r²SCAN with HSE06 band edges predicts that an Al_Sn center in Cu4CdZnSn2S8 (P-42m, No. 111) (1c site at fractional coordinates (0, 0, 0.5), growth optimized for forming this defect) has a formation energy with the Fermi level at midgap of 0.39 eV.

r²SCAN with HSE06 band edges predicts that a P_Sb center in ordered GaSb0.5P0.5 (I-42d, No. 122) (at the chemical potential limit most favorable to the defect) has a formation energy with the Fermi level at midgap of 0.18 eV.

r²SCAN with HSE06 band edges gives interstitial Zn in Zn3BeSe4 (I-42m) (in the growth that favours it most) a formation energy with the Fermi level at midgap of 2.43 eV.

r²SCAN with HSE06 band edges predicts that a Ga_i center in Ca3Ga2P4 (C2/c, No. 15) (at the chemical potential limit most favorable to the defect) has a formation energy with the Fermi level at midgap of 2.47 eV.

r²SCAN+rVV10 with HSE06 band edges predicts that a Cd_i center in ordered Cd0.5Zn0.5Se (I-42d, No. 122) (at the chemical potential limit most favorable to the defect) (remark: further charges may be stable) has a formation energy with the Fermi level at midgap of 1.35 eV.

r²SCAN+rVV10 with HSE06 band edges gives O on As's site in Sr2MgAs2 (Cmc21) (site 4a at 0 0.17 0.73, in the growth that favours it most) a formation energy with the Fermi level at midgap of 1.47 eV.

r²SCAN+rVV10 with HSE06 band edges gives a Zr_La center in La4Bi2S9 (Pnma, No. 62) (4c site at fractional coordinates (0.05, 0.25, 0.24), growth optimized for forming this defect) a formation energy with the Fermi level at midgap of 1.04 eV.

r²SCAN with HSE06 band edges gives a H_i center in ZnRh2Se4 (Fd-3m, No. 227) (at the chemical potential limit most favorable to the defect) (remark: further charges may be stable) a formation energy with the Fermi level at midgap of 1.71 eV.

r²SCAN with HSE06 band edges gives a N_Se center in wurtzite BeSe (at the chemical potential limit most favorable to the defect) a formation energy with the Fermi level at midgap of 0.59 eV.

r²SCAN+rVV10 with HSE06 band edges gives an O_Cl center in C8H14ClGaN6S2 (P-1, No. 2) (atomic chemical potentials pinned by the products of host decomposition) a formation energy with the Fermi level at midgap of 1.45 eV.

r²SCAN with HSE06 band edges gives a Na_Sr center in strontianite (SrCO3) (at the chemical potential limit most favorable to the defect) (remark: further charges may be stable) a formation energy with the Fermi level at midgap of -0.56 eV.

r²SCAN with HSE06 band edges gives a v_Ti center in Ca3Ti2O7 (Cmc21, No. 36) (at the chemical potential limit most favorable to the defect) (remark: further charges may be stable) a formation energy with the Fermi level at midgap of 3.69 eV.

r²SCAN with HSE06 band edges gives a C_O center in Bi4O7 (P-1, No. 2) (2i site at (0.11, 0.91, 0.77), in equilibrium with the host's decomposition products) (remark: further charges may be stable) a formation energy with the Fermi level at midgap of 5.83 eV.

r²SCAN with HSE06 band edges gives a Cl_O center in La3GaO6 (Cmc21, No. 36) (4a site (0, 0.45, 0.7), most favorable growth conditions for the defect) a formation energy with the Fermi level at midgap of 1.02 eV.

r²SCAN with HSE06 band edges gives a Be_Al center in Li3AlF6 (Pna21, No. 33) (at the chemical potential limit most favorable to the defect) (remark: further charges may be stable) a formation energy with the Fermi level at midgap of -0.56 eV.

r²SCAN+rVV10 with HSE06 band edges gives a Se_i center in Tl2HfSe3 (P21/m, No. 11) (at the chemical potential limit most favorable to the defect) (remark: further charges may be stable) a formation energy with the Fermi level at midgap of 1.27 eV.

r²SCAN+rVV10 with HSE06 band edges gives a Fe_Li center in Li2Ba2SbAs (P-6m2, No. 187) (defect at 1d (1/3, 2/3, 0.5), optimal synthesis conditions for its formation) a formation energy with the Fermi level at midgap of 1.15 eV.

r²SCAN with HSE06 band edges predicts that a N_Zn center in ZnWN2 (P63/mmc, No. 194) (atomic chemical potentials pinned by the products of host decomposition) has a formation energy with the Fermi level at midgap of 2.52 eV.

r²SCAN with HSE06 band edges predicts that Zn on N's site in Zn2VN3 (Cmc21) (site 4a at 0 0.35 0.85, in equilibrium with the phases into which the crystal would decompose) (remark: further charges may be stable) has a formation energy with the Fermi level at midgap of 2.77 eV.

r²SCAN with HSE06 band edges predicts that a Cu_i center in tetragonal ZnF2 (at the chemical potential limit most favorable to the defect) has a formation energy with the Fermi level at midgap of 1.63 eV.

r²SCAN+rVV10 with HSE06 band edges gives an Y_Sc center in Rb2YScTe4 (P2/m, No. 10) (at the chemical potential limit most favorable to the defect) a formation energy with the Fermi level at midgap of -0.02 eV.

r²SCAN with HSE06 band edges gives Se on Br's site in TbBi2O4Br (P4/mmm) (in the growth that favours it most) a formation energy with the Fermi level at midgap of 0.44 eV.

r²SCAN with HSE06 band edges predicts that a Be_B center in Tl3BS3 (P21/m, No. 11) (at the chemical potential limit most favorable to the defect) (remark: further charges may be stable) has a formation energy with the Fermi level at midgap of 0.36 eV.

r²SCAN+rVV10 with HSE06 band edges gives a v_Te center in Sc3GaTe6 (Cmc21, No. 36) (Wyckoff site 8b, x = 0.16, y = 0.04, z = 0.3, growth conditions minimizing the defect formation energy) (remark: further charges may be stable) a formation energy with the Fermi level at midgap of 1.31 eV.